DFT results

DFT-r2SCAN predicts that orthorhombic TiGe (space group #62) has a pressure coefficient of the highest zone-center phonon frequency of 4.19 cm⁻¹ per GPa, a mode Grüneisen parameter of the highest-frequency zone-center phonon of 1.92, a pressure-induced shift rate of the highest-frequency Raman peak of 4.19 cm⁻¹ per GPa, a γ_min for Γ-point modes with ω > 50 cm⁻¹ of 1.31, a hydrostatic bulk modulus of 138 GPa and a highest Γ-point phonon frequency without LO–TO splitting of 302 cm⁻¹.

DFT-r2SCAN predicts that a neutral P vacancy (V(P)) in tetragonal CaMgP (space group #139) (30-atom supercell, elemental reference states) has a formation energy E_f of 3.9 eV.

DFT-r2SCAN predicts that orthorhombic Ti2Sn(001) surface (space group #62) (12.8 Å thick film) has a D(E) averaged from about 0.2 eV below to about 0.2 eV above E_F of 1.080 states/eV per atom.

DFT-r2SCAN gives ZnSc4N3 (space group P63/mmc) a volume per atom of 14 Å^3/atom.

DD-RSH-CAM gives a F vacancy (V(F)) in tetragonal SrCuTeF (space group #129) a (0/1+) defect level above the top of the valence band of 1.58 eV, a (0/1+) defect level below the bottom of the conduction band of 1.66 eV, a (1−/0) defect level above the top of the valence band of 2.83 eV and a (1−/0) defect level below the bottom of the conduction band of 0.41 eV.

DFT-r2SCAN predicts that monoclinic Zr2Nb (space group #12) has a shear modulus G of 33.6 GPa, a Young's modulus (Y) of 91.2 GPa, a Poisson's coefficient ν of 0.36, a mass density of 7.13 g/cm³, a K of 106 GPa and a universal anisotropy index A^U of 0.11.

r2SCAN+rVV10 gives monoclinic SiAs (space group #12) (calculated at 600 K) a median phonon mean free path for heat conduction of 65 nm, a median group velocity of heat-carrying phonons of 2.5 km/s and a median heat-carrier lifetime of 22 ps.

r2SCAN+rVV10 with HSE06 band edges predicts that the Mo2N(001) (I41/amd)/GeO2(100) (P42/mnm) interface (remark: this method failed a lab check: a barrier's change between two metals on one substrate) has an n-type Schottky barrier height of 0.00730 eV and a p-type Schottky barrier height of 3.74 eV.

SevenNet-0 (machine-learned potential) predicts that rhombohedral V2CSn (space group #166) has a volume per atom of 13 Å^3/atom.

DFT-r2SCAN gives monoclinic La3RhPt (space group #11) a reflectance at a wavelength of 450 nm of 44 %, a reflectance at a wavelength of 550 nm of 50 %, a reflectance at a wavelength of 633 nm of 53 % and a reflectance at a wavelength of 650 nm of 54 %.

r2SCAN+rVV10 gives monoclinic Ba6Sb2AsI3 (space group #12) an E_f of -1.7 eV per atom.

DFT (LDA) gives cubic ordered Mg0.25Hg0.75S (space group #215) a second-order elastic constant C44 of 22.63 GPa, a Poisson's ratio (Hill) of 0.394, an aggregate compressional wave velocity V_P of 3.626 km/s, a transverse wave speed c_T in a polycrystalline solid of 1.518 km/s and an elastic-constant Debye temperature T_D of 176.3 K.

r2SCAN+D3(BJ) gives tetragonal BeAg2SnTe4 (space group #82) a calculated electronic band gap of 0.7 eV.

r2SCAN with HSE06 band edges gives a Ni dopant on a Ga site (Ni(Ga)) in rhombohedral HgGa4P4Se (space group #160) (Wyckoff position 3a (0, 0, 0.59)) a ZPL for capture of a valence-band hole (initial charge state -2) of 1.07 eV, a relaxation energy for hole capture in charge state -2 of 0.20 eV, a mean phonon energy of the q → q + 1 hole-capture transition with q = -2 of 27 meV, a HR factor S, lower limit (h⁺ capture, charge state -2) of 7.5, a ΔE_b (classical, nonradiative hole capture, q = -2) of 0.92 eV and a PL peak position for radiative hole capture by the -2 charge state of 0.87 eV.

r2SCAN+rVV10 with HSE06 band edges gives AlAs(110) (F-43m) with a Ba2SnO4(001) (I4/mmm) overlayer a valence-band edge of Ba2SnO4 above that of AlAs of -2.03 eV and a conduction-band edge of Ba2SnO4 above that of AlAs of 0.408 eV.

DFT-r2SCAN gives Sc3Ir4Zn (space group R-3m) an E_f of -0.9 eV per atom.